Computed values

1. Dy2NiMnO6 (dysprosium nickel manganese oxide) in P21/c, monoclinic: r²SCAN+U isochoric specific heat capacity (298 K) 0.360 kJ/(kg K)
2. La2AuGaAl6 in P4mm: r2SCAN meta-GGA 11 component of the elastic stiffness tensor in Voigt notation 136 GPa, 12 component of the elastic stiffness tensor in Voigt notation 47.4 GPa, 13 component of the elastic stiffness tensor in Voigt notation 61.6 GPa, 33 component of the elastic stiffness tensor in Voigt notation 141 GPa, 44 component of the elastic stiffness tensor in Voigt notation 58.9 GPa, 66 component of the elastic stiffness tensor in Voigt notation 53.2 GPa
3. Na9Li4Fe3Zr3Ti5O27 in P3: r2SCAN meta-GGA highest magnetic moment on any atom 3.53 Bohr magnetons, net magnetization 0.00 T, lowest energy among non-FM spin configurations, referenced to FM -409.7 meV per magnetic atom
4. ordered GaP0.5Sb0.5 in R3m, rhombohedral: revTPSS calculated band gap 0.00 eV
5. Ba2Sr7 in P-3m1, neutral Ba interstitial, 36-atom cell, Ba-rich: MACE-MPA-0 (machine-learned potential) ΔEf 1.58 eV
6. Sn2P2Se6 (tin hexaselenohypodiphosphate) in R-3, rhombohedral: r²SCAN+rVV10 E_form -0.26 eV per atom
7. C11H18EuI2N4O3 in P-1, triclinic: r²SCAN+rVV10 E_form -0.38 eV per atom
8. KV2O7Se in Pnma, orthorhombic: r²SCAN+U average QTAIM atomic volume of K 20.7 Å^3, average QTAIM atomic volume of V 7.5 Å^3, average QTAIM atomic volume of Se 15.7 Å^3, average QTAIM atomic volume of O 16.6 Å^3
9. Pb3As2Te6 bilayer: r²SCAN+rVV10 normal stiffness Kn 26.7 GPa/nm, shear stiffness 17.3 GPa/nm, z_min(upper-layer nuclei) − z_max(lower-layer nuclei) 2.71 Å
10. tetragonal AgGaS2(101)/tetragonal AgAlS2(101) heterojunction: r²SCAN+rVV10 with dielectric-dependent hybrid r²SCAN band edges (remark: not checked against measurements) VBM of the film relative to the substrate 0.43 eV, CBM of the film relative to the substrate -0.72 eV
11. YNi2Ga3 in P6/mmm: r2SCAN meta-GGA resistivity × MFP, worst axis 28.8 ×10⁻¹⁶ Ω m²
12. intermetallic Ag4Au8In in Pmm2, orthorhombic: r2SCAN meta-GGA density of states at the Fermi energy including spin-orbit interaction 0.28 per eV per atom
13. anatase-type SnO2 in I41/amd: r²SCAN shifted to the HSE06 gap photon energy at which the direct absorption coefficient reaches 1 μm⁻¹ 4.13 eV, calculated blueshift of the absorption onset from the bandgap 0.74 eV, photon energy at which the direct absorption coefficient reaches 10 μm⁻¹ 4.77 eV, linear absorption coefficient (direct transitions, 589 nm) 0.00 per μm, limiting efficiency of a 0.5-micrometre-thick solar cell based on the direct absorption spectrum 0.0 %
14. wolframite-type InTaO4(010) with an Ag(111) overlayer: r²SCAN+rVV10 equilibrium interfacial distance d0 2.16 Å
15. Ba4ZnN (barium zinc nitride) in I41/a, tetragonal: r2SCAN meta-GGA net magnetic moment μ 0.17 Bohr magnetons per atom
16. C7H6ClNS in P21/c, monoclinic: r²SCAN+rVV10 mean atomic volume 11.6 Å³ per atom